Crystal	Space group	measured	Theory	Remark	E_form [eV per atom]
Ti3CrCo4Si4	P-62m	-	r2SCAN meta-GGA	-	-0.62
tetragonal MoMn2Ga	No. 123	-	WC	doubtful: it includes the strain energy of another functional's geometry	0.06
double perovskite caesium sodium bismuth chloride	-	-	r²SCAN+D4	-	-1.91
tetragonal GaAlNAs	No. 115	-	DFT (PBEsol)	-	-0.36
trigonal Y6FeSi2S14	No. 143	-	r2SCAN meta-GGA	-	-1.83
triclinic Co5SiP2	No. 1	-	r²SCAN+rVV10	-	-0.42
orthorhombic Fe3Co3Ni2	No. 71	-	r2SCAN meta-GGA	-	-0.14
orthorhombic zinc selenite (ZnSeO3)	No. 62	ZnSeO3 (phase not stated): formation enthalpy -155.9 kcal/mol, or -1.352 eV/atom (298 K)	r²SCAN+rVV10	-	-1.21